Computed values

monoclinic Ca<sub>2</sub>Cd<sub>3</sub>Se<sub>6</sub>Sr [#5] / N12-SX (remark: doubtful: it includes the strain energy of another functional's geometry) / energy of mixing from SrCa5Se6 and SrCd5Se6 in the C2/m structure 20.11 meV/atom